Calculated properties

We ran r²SCAN+rVV10 on PbAcAgS3 (P21/m) and found that its nearest-neighbour bond length d(Ag–S) is 2.59 Å, its nearest-neighbour bond length d(Pb–S) is 2.82 Å and its nearest-neighbour bond length d(Ac–S) is 3.03 Å.
We ran r²SCAN on CdAu2F12 (C2/c, monoclinic) and found that its nearest-neighbour bond length d(Au–F) is 1.88 Å and its nearest-neighbour bond length d(Cd–F) is 2.23 Å.
We ran r²SCAN on Ca3Pt2Zn (Pnma) and found that its nearest-neighbour bond length d(Pt–Zn) is 2.51 Å, its nearest-neighbour bond length d(Ca–Pt) is 3.00 Å and its nearest-neighbour bond length d(Ca–Zn) is 3.01 Å.
When RhAl5 (Pmma, orthorhombic) is calculated with r²SCAN, the nearest-neighbour bond length d(Rh–Al) is 2.43 Å.
When La4FeSn8 (Pmm2, orthorhombic) is calculated with r²SCAN, the nearest-neighbour bond length d(Fe–Sn) is 2.57 Å, the minimum Sn–Sn interatomic distance is 2.96 Å and the nearest-neighbour bond length d(La–Sn) is 3.31 Å.
When Ba3Ag3Zn (C2/m, monoclinic) is calculated with r²SCAN, the nearest-neighbour bond length d(Ag–Zn) is 2.69 Å, the minimum Ag–Ag interatomic distance is 2.87 Å and the nearest-neighbour bond length d(Ba–Ag) is 3.40 Å.
When HfAgIn2 (P4/mmm, tetragonal) is calculated with r²SCAN, the nearest-neighbour bond length d(Ag–In) is 2.99 Å and the nearest-neighbour bond length d(Hf–In) is 3.10 Å.
When RbPuCl6 (P-31c, trigonal) is calculated with r²SCAN+U, the nearest-neighbour bond length d(Pu–Cl) is 2.52 Å and the nearest-neighbour bond length d(Rb–Cl) is 3.37 Å.
When Ca8NiAu2 (C2/m, monoclinic) is calculated with r²SCAN, the nearest-neighbour bond length d(Ca–Ni) is 2.72 Å and the nearest-neighbour bond length d(Ca–Au) is 2.96 Å.
We ran r²SCAN+rVV10 on CdIn2Te3Se (P1) and found that its nearest-neighbour bond length d(In–Se) is 2.62 Å, its nearest-neighbour bond length d(Cd–Se) is 2.67 Å and its nearest-neighbour bond length d(In–Te) is 2.79 Å.
We ran r²SCAN+rVV10 on Cs2Y6N2Te7 (C2/m, monoclinic) and found that its nearest-neighbour bond length d(Y–N) is 2.15 Å, its nearest-neighbour bond length d(Y–Te) is 3.03 Å and its nearest-neighbour bond length d(Cs–Te) is 3.81 Å.
We ran r²SCAN+U on Li4Fe3GaO8 (R-3m, rhombohedral) and found that its nearest-neighbour bond length d(Ga–O) is 2.01 Å, its nearest-neighbour bond length d(Fe–O) is 2.03 Å and its nearest-neighbour bond length d(Li–O) is 2.14 Å.
We ran r²SCAN on ordered SrZn2Sn0.5Ge1.5 (P-4m2, tetragonal) and found that its nearest-neighbour bond length d(Zn–Ge) is 2.46 Å, its nearest-neighbour bond length d(Zn–Sn) is 2.70 Å and its nearest-neighbour bond length d(Sr–Ge) is 3.35 Å.
We ran r²SCAN on Au3AlSn (C2/m, monoclinic) and found that its nearest-neighbour bond length d(Au–Al) is 2.51 Å and its nearest-neighbour bond length d(Au–Sn) is 2.79 Å.
We ran r²SCAN on MnIr2Pt (P4/mmm, tetragonal) and found that its nearest-neighbour bond length d(Ir–Pt) is 2.72 Å and its nearest-neighbour bond length d(Mn–Ir) is 2.72 Å.
We ran r²SCAN on Zr6PdIn (Pm-3, cubic) and found that its minimum Zr–Zr interatomic distance is 2.71 Å, its nearest-neighbour bond length d(Zr–Pd) is 3.09 Å and its nearest-neighbour bond length d(Zr–In) is 3.12 Å.
When Sc4AuCSb (Cmcm, orthorhombic) is calculated with r²SCAN, the nearest-neighbour bond length d(Sc–C) is 2.23 Å, the nearest-neighbour bond length d(Sc–Au) is 2.78 Å and the nearest-neighbour bond length d(Sc–Sb) is 2.89 Å.
We ran r²SCAN+U on Ac2MnScO6 (P4/mmm, tetragonal) and found that its nearest-neighbour bond length d(Mn–O) is 1.92 Å, its nearest-neighbour bond length d(Sc–O) is 2.03 Å and its nearest-neighbour bond length d(Ac–O) is 2.81 Å.
We ran r²SCAN on Mg3Ta2O8 (C2/c) and found that its nearest-neighbour bond length d(Ta–O) is 1.89 Å and its nearest-neighbour bond length d(Mg–O) is 1.95 Å.
We ran r²SCAN on Co3Zn2Ga2 (R-3m) and found that its nearest-neighbour bond length d(Co–Ga) is 2.38 Å and its nearest-neighbour bond length d(Co–Zn) is 2.44 Å.
When SrPdCuSn2 (I-4m2) is calculated with r²SCAN, the nearest-neighbour bond length d(Cu–Sn) is 2.63 Å, the nearest-neighbour bond length d(Pd–Sn) is 2.63 Å and the nearest-neighbour bond length d(Sr–Pd) is 3.57 Å.
When HfCu5Al7 (Imm2, orthorhombic) is calculated with r²SCAN, the nearest-neighbour bond length d(Cu–Al) is 2.46 Å, the minimum Cu–Cu interatomic distance is 2.50 Å and the nearest-neighbour bond length d(Hf–Al) is 2.93 Å.
We ran r²SCAN+U on Rb3Ag2FeF9 (P-3m1) and found that its nearest-neighbour bond length d(Fe–F) is 1.94 Å, its nearest-neighbour bond length d(Ag–F) is 2.22 Å and its nearest-neighbour bond length d(Rb–F) is 2.95 Å.
When BaMg2Ag4 (I4/mmm, tetragonal) is calculated with r²SCAN, the minimum Ag–Ag interatomic distance is 2.81 Å, the minimum Mg–Mg interatomic distance is 2.90 Å and the nearest-neighbour bond length d(Ba–Ag) is 3.21 Å.
We ran r²SCAN on YPt5Sn2 (Immm, orthorhombic) and found that its nearest-neighbour bond length d(Pt–Sn) is 2.64 Å and its nearest-neighbour bond length d(Y–Pt) is 2.82 Å.
We ran r²SCAN+rVV10 on BaSrAg2Sb2 (P-3m1) and found that its nearest-neighbour bond length d(Ag–Sb) is 2.78 Å, its nearest-neighbour bond length d(Sr–Ag) is 3.44 Å and its nearest-neighbour bond length d(Ba–Sb) is 3.60 Å.
We ran r²SCAN on Mg7Zn2Ga2 (C2/m, monoclinic) and found that its nearest-neighbour bond length d(Zn–Ga) is 2.73 Å, its nearest-neighbour bond length d(Mg–Zn) is 2.74 Å and its nearest-neighbour bond length d(Mg–Ga) is 2.78 Å.
We ran r²SCAN+rVV10 on C7H4Ag2O6S (P-1, triclinic) and found that its nearest-neighbour bond length d(H–O) is 0.99 Å, its nearest-neighbour bond length d(H–C) is 1.08 Å, its nearest-neighbour bond length d(C–O) is 1.26 Å, its minimum C–C interatomic distance is 1.38 Å, its nearest-neighbour bond length d(O–S) is 1.46 Å and its nearest-neighbour bond length d(Ag–O) is 2.20 Å.
We ran r²SCAN on Zr2Pd2InSb (I-42d, tetragonal) and found that its nearest-neighbour bond length d(Pd–Sb) is 2.73 Å, its nearest-neighbour bond length d(Zr–Pd) is 2.74 Å and its nearest-neighbour bond length d(Pd–In) is 2.78 Å.
We ran r²SCAN on Li5IrO5 (C2/m) and found that its nearest-neighbour bond length d(Li–O) is 1.92 Å and its nearest-neighbour bond length d(Ir–O) is 1.94 Å.
We ran r²SCAN+U on Na2YPuO6 (R3, rhombohedral) and found that its nearest-neighbour bond length d(Pu–O) is 2.00 Å, its nearest-neighbour bond length d(Y–O) is 2.23 Å and its nearest-neighbour bond length d(Na–O) is 2.34 Å.
We ran r²SCAN+rVV10 on RbCuPuTeSe2 (P21/m, monoclinic) and found that its nearest-neighbour bond length d(Cu–Se) is 2.50 Å, its nearest-neighbour bond length d(Cu–Te) is 2.61 Å, its nearest-neighbour bond length d(Pu–Se) is 2.82 Å and its nearest-neighbour bond length d(Rb–Se) is 3.43 Å.